Computed values

Formula	Symmetry	Case	Method	Enthalpy of solution of In [eV]	Solution energy of In referenced to its chemical potential at saturation [eV]	V(cell with one In solute) − V(pristine cell) [Å³]
CoB (cobalt monoboride)	Pnma	dilute solid solution of indium	DFT (r2SCAN)	4.31	4.31	10.7